Computed values

TaWS2Se2 (space group P-3m1); r2SCAN+D3(BJ); cell volume V (12 atoms) 239.2 Å³
monoclinic Ba2SrMoO6 (space group P21/c); r2SCAN meta-GGA; volume of the unit cell (20 atoms) 315.6 Å³; volume per atom 15.78 Å³
tetragonal MgAl2Se4 (space group I-4); r2SCAN meta-GGA; cell volume 357.0 Å³; number of atoms in the cell 14; volume per atom 25.50 Å³
triclinic ordered Al0.125In0.125Ga0.75P0.5As0.5 (space group P1); PET-MAD-S 1.6+D3(BJ) (machine-learned potential); volume of the conventional unit cell (16 atoms) 349.5 Å³
trigonal In2NSb (space group P3m1); SevenNet-l3i5 (machine-learned potential); unit cell volume 94.14 Å³; number of formula units Z 1; volume per atom 23.54 Å³
monoclinic Si4GeCSn2 (space group Pm); rSCAN; volume of the conventional unit cell 168.0 Å³; number of formula units Z 1
hexagonal iron selenide (FeSe) (space group P63/mmc); SevenNet-0 (machine-learned potential) (remark: not the ground state); unit cell volume 59.59 Å³; number of formula units Z 2
orthorhombic Cd7S4Se3 (space group Imm2); GGA-PBEsol; unit cell volume (28 atoms) 730.9 Å³